| Compound | Space group | Functional | r2SCAN isobaric heat capacity at room temperature [J/(mol K)] | lab value |
|---|---|---|---|---|
| B8 Li1 Ta3 | P6/mmm | r²SCAN, quasi-harmonic to first order, at constant pressure, with the electrons' part, if any | 197 | - |
| Ta3V3C | Fd-3m | r²SCAN, quasi-harmonic to first order, at constant pressure, with the electrons' part, if any | 156.1 | - |
| O1 V1 | Pmmn | r²SCAN, quasi-harmonic to first order, at constant pressure, with the electrons' part, if any | 39.8 | O1 V1 (Fm-3m): heat capacity 45.4 J/(mol K) (298 K) |
| As1 Pd6 | P4/mmm | r²SCAN, quasi-harmonic to first order, at constant pressure, with the electrons' part, if any | 174.3 | - |
| Tl5VO5 | P1 | r²SCAN+rVV10, quasi-harmonic to first order, at constant pressure, with the electrons' part, if any | 243 | - |
| Se1 Zn1 | - | r²SCAN, quasi-harmonic to first order, at constant pressure, with the electrons' part, if any | 47.6 | heat capacity 49 J/(mol K) (300 K) |
| Lu1 O4 Pa1 | I41/amd | r²SCAN, quasi-harmonic to first order, at constant pressure, with the electrons' part, if any | 122.4 | - |